Compound, Symmetry, Method, Remark, Result
As4O7, P-1, HSE, -, unit cell volume (22 atoms) 315.5 Å³
Mn3Ni2, Immm, GGA-PBEsol, -, unit cell volume (Z = 2) 104.3 Å³; volume per atom 10.43 Å³
In3PbBi, I4mm, r²SCAN, -, unit cell volume 339.2 Å³; number of atoms in the cell 10
Sr2CaSbBr2Cl, P4/mmm, HSE, -, unit cell volume 249.5 Å³; number of formula units Z 1
Hf5SnSb2, I4/mcm, r²SCAN, -, unit cell volume (Z = 4) 688.3 Å³; volume per atom 21.51 Å³
Au6Sn2Bi3Sb, Amm2, PET-OMAD-S (machine-learned potential), -, unit cell volume 572.6 Å³; number of atoms in the cell 24
AlTi3Nb2N3, P4/mmm, r²SCAN, -, unit cell volume (9 atoms) 110.3 Å³
Si2ON2, Cmc21, r²SCAN+rVV10, -, unit cell volume 235.4 Å³; number of formula units Z 4; volume per atom 11.77 Å³
bcc V, -, RPBE, -, unit cell volume 27.84 Å³; number of atoms in the cell 2
SrCaW2O8, I-4, r²SCAN+D3(BJ), -, unit cell volume 327.6 Å³; number of formula units Z 2
Be7Al8ReSi8N24, P1, r²SCAN, -, unit cell volume 442.6 Å³; number of atoms in the cell 48
Ti3VN3, Cm, GGA-PBEsol, -, unit cell volume (Z = 2) 143.4 Å³
TlSbO2, P4mm, rev-vdW-DF2, -, unit cell volume 76.64 Å³; number of formula units Z 1; volume per atom 19.16 Å³
Ag5Cu, Amm2, HISS, -, unit cell volume 203.4 Å³; number of atoms in the cell 12
Fe4CoAl4Ge, P4/m, r²SCAN, -, unit cell volume (Z = 1) 121.7 Å³
Ag2Cu5, I4/mmm, MEAM (force field), doubtful: it relaxed to a cell whose proportions differ from the given one's by over 8%, unit cell volume 185.3 Å³; number of atoms in the cell 14
Y3Au2In, P4/mmm, SevenNet-0 (machine-learned potential), -, unit cell volume (6 atoms) 149.1 Å³; volume per atom 24.84 Å³
Tl2Sn2Te3, R-3m, vdW-DF-cx, -, unit cell volume (hexagonal axes) 682.5 Å³; number of formula units Z 3
In2Ga5Sb7, R3m, PET-OMAD-S (machine-learned potential), -, unit cell volume (hexagonal axes) 1269 Å³; number of formula units Z 3
AgCu2I4, P-42m, GFN1-xTB (tight binding), -, unit cell volume (7 atoms) 232.1 Å³; volume per atom 33.15 Å³
Hf3Si3N8, Imm2, MACE-MPA-0 (machine-learned potential), -, unit cell volume (28 atoms) 330.0 Å³
Be8SiAs4, I-4m2, r²SCAN, -, unit cell volume (26 atoms) 368.4 Å³
LiBPO4F, Cc, r²SCAN, -, unit cell volume 344.3 Å³; number of atoms in the cell 32
CsVOBrCl3, P1, OFR2, -, unit cell volume (7 atoms) 189.5 Å³